[r²SCAN] PbC2N2S2 in C2/c: unit-cell volume = 531.0 Å³, number of formula units Z = 4
[r²SCAN] Be2BaSe3 in Cmcm: conventional cell volume = 553.7 Å³, number of atoms in the cell = 24, volume per atom = 23.07 Å³